Simulation summary

Q: What does PET-OMAD-S (machine-learned potential) give for tetragonal Si₇C [P-4m2] ((110) in-plane biaxial strain of -1.6%)?
A: The Tr(κL)/3 at 300 K is 35.08 W/m·K, the lattice contribution to the thermal conductivity normal to the c axis at 300 K is 39.37 W/m·K, the lattice contribution to the c-axis thermal conductivity at 300 K is 26.48 W/m·K and the average κL at 300 K (isotopically pure) is 36.02 W/m·K.

Task: estimate the PET-OMAD-S+D3(BJ) (machine-learned potential) result for rhombohedral YSc₂In₂N₅ [R-3m] ((0001) in-plane biaxial strain of -2.25%).
Answer: Tr(κL)/3 at 300 K 13.16 W/m·K, lattice contribution to the thermal conductivity normal to the c axis at 300 K 15.27 W/m·K, lattice contribution to the c-axis thermal conductivity at 300 K 8.922 W/m·K and average κL at 300 K (isotopically pure) 13.17 W/m·K

Task: estimate the PET-OMAD-S (machine-learned potential) result for trigonal GaAlP₂ [P3m1].
Answer: Tr(κL)/3 at 300 K 43.52 W/m·K, lattice contribution to the thermal conductivity normal to the c axis at 300 K 46.71 W/m·K, lattice contribution to the c-axis thermal conductivity at 300 K 37.13 W/m·K and average κL at 300 K (isotopically pure) 44.49 W/m·K

Task: estimate the PBEsol result for tetragonal LaVO4 [I41/amd].
Answer: Tr(κL)/3 at 300 K 7.693 W/m·K, lattice contribution to the thermal conductivity normal to the c axis at 300 K 6.806 W/m·K, lattice contribution to the c-axis thermal conductivity at 300 K 9.467 W/m·K and average κL at 300 K (isotopically pure) 7.699 W/m·K

Task: estimate the r2SCAN result for MgTe [Fm-3m].
Answer: Tr(κL)/3 at 300 K 4.943 W/m·K and average κL at 300 K (isotopically pure) 5.027 W/m·K

Task: estimate the r2SCAN result for cubic Si₄GeC₃ [P-43m] (remark: metallic, and in good metals electrons carry most of the heat; the lattice part leaves out scattering by electrons, so may be too high).
Answer: Tr(κL)/3 at 300 K 70.16 W/m·K and average κL at 300 K (isotopically pure) 82.81 W/m·K

Q: What does r2SCAN give for orthorhombic ScGaAl₂N₄ [Cmmm] (remark: doubtful: two programs disagree under PBEsol)?
A: The Tr(κL)/3 at 300 K is 14.06 W/m·K and the average κL at 300 K (isotopically pure) is 14.13 W/m·K.

Task: estimate the PET-MAD-S 1.6 (machine-learned potential) result for LaCuO2 [P63/mmc] (+1% biaxial strain in the (0001) plane).
Answer: Tr(κL)/3 at 300 K 11.63 W/m·K, lattice contribution to the thermal conductivity normal to the c axis at 300 K 10.29 W/m·K, lattice contribution to the c-axis thermal conductivity at 300 K 14.31 W/m·K and average κL at 300 K (isotopically pure) 11.67 W/m·K